DFT results

formula & symmetry & theory & conventional cell volume (hexagonal axes, 30 atoms) [Å³] & volume per atom [Å³] \\
\hline
CrFeO3 & R32, no. 155 & PET-OMat-S (machine-learned potential) & 313.3 & 10.44 \\